CuFeO<sub>3</sub> (space group R-3) by r2SCAN+U, harmonic → ratio of upper to lower edge of the lowest phonon band gap (r2SCAN+U, 1 if no gap) 1.02, zero-point vibrational energy (ZPVE) calculated with r2SCAN+U 66.4 meV atom⁻¹, vibrational entropy at 298 K (r2SCAN+U) 85.0 J/(mol K)
rhombohedral FeF<sub>3</sub> (space group R-3c) by harmonic phonons (r2SCAN+U, with PBEsol+U's Born charges) → ratio of upper to lower edge of the lowest phonon band gap (r2SCAN+U, 1 if no gap) 1.13, zero-point vibrational energy (ZPVE) calculated with r2SCAN+U 54.7 meV atom⁻¹, vibrational entropy at 298 K (r2SCAN+U) 90.4 J/(mol K), phonon heat capacity at 298 K in the harmonic approximation (r2SCAN+U) 82.4 J/(mol K) [measured: standard entropy 98.4 J/(mol K) (298 K), heat capacity 91 J/(mol K) (D0_12, 298 K)]
Ba2NiTeO6 (space group Fm-3m) by harmonic phonons (r2SCAN+U, with PBEsol+U's Born charges) → ratio of upper to lower edge of the lowest phonon band gap (r2SCAN+U, 1 if no gap) 1.13, zero-point vibrational energy (ZPVE) calculated with r2SCAN+U 56.7 meV atom⁻¹, vibrational entropy at 298 K (r2SCAN+U) 228 J/(mol K), phonon heat capacity at 298 K in the harmonic approximation (r2SCAN+U) 203 J/(mol K)
alpha-Cr<sub>2</sub>O<sub>3</sub> by harmonic phonons (r2SCAN+U, with PBEsol+U's Born charges) → ratio of upper to lower edge of the lowest phonon band gap (r2SCAN+U, 1 if no gap) 1.09, zero-point vibrational energy (ZPVE) calculated with r2SCAN+U 79.4 meV atom⁻¹, vibrational entropy at 298 K (r2SCAN+U) 66.5 J/(mol K), phonon heat capacity at 298 K in the harmonic approximation (r2SCAN+U) 87.5 J/(mol K) [measured: standard entropy 81.2 J/(mol K) (hexagonal, 298 K), heat capacity 118.8 J/(mol K)]
Ba<sub>3</sub>NiO<sub>4</sub> (space group Pmmm) by r2SCAN+U, harmonic → ratio of upper to lower edge of the lowest phonon band gap (r2SCAN+U, 1 if no gap) 1, zero-point vibrational energy (ZPVE) calculated with r2SCAN+U 42.1 meV atom⁻¹, vibrational entropy at 298 K (r2SCAN+U) 232.8 J/(mol K)
SnVO<sub>4</sub> (space group Cmmm) by harmonic phonons (r2SCAN+U, with PBEsol+U's Born charges) → ratio of upper to lower edge of the lowest phonon band gap (r2SCAN+U, 1 if no gap) 1, zero-point vibrational energy (ZPVE) calculated with r2SCAN+U 73.2 meV atom⁻¹, vibrational entropy at 298 K (r2SCAN+U) 98.4 J/(mol K), phonon heat capacity at 298 K in the harmonic approximation (r2SCAN+U) 109.8 J/(mol K)
Li<sub>3</sub>CrF<sub>6</sub> (space group P2<sub>1</sub>/c) by harmonic phonons (r2SCAN+U, with PBEsol+U's Born charges) → ratio of upper to lower edge of the lowest phonon band gap (r2SCAN+U, 1 if no gap) 1, zero-point vibrational energy (ZPVE) calculated with r2SCAN+U 58.9 meV atom⁻¹, vibrational entropy at 298 K (r2SCAN+U) 199 J/(mol K), phonon heat capacity at 298 K in the harmonic approximation (r2SCAN+U) 202 J/(mol K)
Ti<sub>3</sub>O<sub>4</sub> (space group Cmc2<sub>1</sub>) by harmonic phonons (r2SCAN+U, with PBEsol+U's Born charges) → ratio of upper to lower edge of the lowest phonon band gap (r2SCAN+U, 1 if no gap) 1, zero-point vibrational energy (ZPVE) calculated with r2SCAN+U 65.2 meV atom⁻¹, vibrational entropy at 298 K (r2SCAN+U) 119.7 J/(mol K), phonon heat capacity at 298 K in the harmonic approximation (r2SCAN+U) 136.5 J/(mol K), harmonic C<sub>V</sub> per unit volume at 298 K from r2SCAN with a Hubbard U correction 3.13 MJ/(m³·K)